Within v2-sregTM, Ta on the Nb site (Ta_{Nb}) in cubic TiNbV₄ (space group F4̄3m) (1/4 substitution) is found to have a density of electronic states g(E) within roughly 0.4 eV on either side of the Fermi level of 1.709 states/eV per atom.